Simulation summary

crystal; space group; theory; remark; result
VCr₃; Immm, no. 71; PBEsol; -; volume of the conventional unit cell (8 atoms) 92.14 Å³
SrMnOsO₄; I4mm, no. 107; PBEsol; -; unit cell volume (14 atoms) 176.6 Å³
CoPtPd₂Si₄; Pm, no. 6; BLYP; -; volume of the unit cell (Z = 1) 122.6 Å³
RbTlF₄; Pbcm, no. 57; r2SCAN; -; cell volume V (Z = 4) 435.4 Å³
tantalum(V) oxide; I4/mmm, no. 139; PBE; -; "unit cell volume 263.4 Å³; number of atoms in the cell 14"
Ba₂SnTiO₆; Fm-3m, no. 225; PBE; -; "unit-cell volume 555.2 Å³; number of atoms in the cell 40"
Zr₄AuZn₃; P4/mmm, no. 123; PET-OMat-S (machine-learned potential); -; volume of the unit cell (Z = 1) 151.6 Å³
YbC₆; P6₃/mmc, no. 194; r2SCAN+rVV10; -; cell volume (Z = 2) 142.0 Å³
ZrNb5C6; C2/m; LDA; -; "unit-cell volume (24 atoms) 265.9 Å³; volume per atom 11.08 Å³"
YBi₂O₄Br; P4/mmm, no. 123; LDA; -; "cell volume 133.3 Å³; number of formula units Z 1; volume per atom 16.66 Å³"
zirconium silicon selenide; P4/nmm, no. 129; PBEsol; -; "conventional cell volume 108.3 Å³; number of atoms in the cell 6"
LiZrSe₂; P-3m1, no. 164; TM; -; volume of the conventional unit cell (Z = 1) 77.98 Å³
CeCoGeH; P4/nmm, no. 129; CHGNet 0.3.0 (machine-learned potential); doubtful: it relaxed to a cell whose proportions differ from the given one's by over 8%; "conventional cell volume 116.0 Å³; number of formula units Z 2"
Co₂In₂Ge; P-3m1, no. 164; optB88-vdW; -; "cell volume V (Z = 1) 81.84 Å³; volume per atom 16.37 Å³"
triclinic WO3; P-1; r2SCAN+rVV10; -; "unit cell volume 409.6 Å³; number of atoms in the cell 32"
InYSn2; P4/mmm; PBEsol; -; "unit cell volume 98.58 Å³; number of atoms in the cell 4; volume per atom 24.65 Å³"
Y₂C₂Te; C2/m, no. 12; r2SCAN; -; "volume of the conventional unit cell 199.5 Å³; number of atoms in the cell 10"
Cd₂MnZnTe₄; Cm, no. 8; MACE-MPA-0 (machine-learned potential); -; "unit cell volume (16 atoms) 545.2 Å³; volume per atom 34.08 Å³"
NbMoSi₄; Cmme, no. 67; PET-OMAD-S (machine-learned potential); -; "unit cell volume 332.2 Å³; number of atoms in the cell 24"
Cd₄Ti₈N₇; R-3m, no. 166; r2SCAN; -; "volume of the unit cell (hexagonal axes) 693.7 Å³; number of formula units Z 3"
Ca2FeReO6; P21/c; r2SCAN; -; "unit cell volume 228.2 Å³; number of atoms in the cell 20"
YIrPO; P4/nmm, no. 129; rSCAN; -; conventional cell volume (8 atoms) 124.7 Å³
Na₂Fe₂OS₂; I4/mmm, no. 139; r2SCAN+rVV10; -; "conventional cell volume (14 atoms) 222.5 Å³; volume per atom 15.89 Å³"
Nb₃Ge₂; P4/mbm, no. 127; r2SCAN; -; "conventional cell volume 167.3 Å³; number of formula units Z 2"